Task: estimate the r2SCAN meta-GGA result for the CuNi (10-10) surface (P63/mmc) (film thickness 6.4 Å).
Answer: net moment 0.29 μB per atom

Task: estimate the DFT (PBEsol) result for Ta2NbRu6Pt3 (C2/m) (at 4 GPa).
Answer: volume 14.4 Å³ per atom

Q: What does r2SCAN meta-GGA give for ErZnAsO (P4/nmm) (at 600 K)?
A: The cubic forces at classical thermal displacements percent of harmonic is 25, the four phonon percent of heat carrying phonons scattering is 15 and the tunnelling percent of conductivity is 7.

Task: estimate the r2SCAN shifted to the HSE06 gap result for TlSbO4 (Cmmm).
Answer: refractive index at long wavelengths 2.17, electronic permittivity 4.69, refractive index at 589 nm 2.37, birefringence at long wavelengths 0.128, birefringence at 589 nm 0.117 and onset of direct absorption at 1 per μm 2.03 eV